Computed values

When Ag2BaGeSe3S [No. 1] is calculated with r2SCAN+rVV10, the Ge–S nearest-neighbor distance is 2.22 Å, the Ge–Se nearest-neighbor distance is 2.36 Å, the Ag–S nearest-neighbor distance is 2.50 Å, the Ag–Se nearest-neighbor distance is 2.57 Å and the Ba–Se nearest-neighbor distance is 3.33 Å.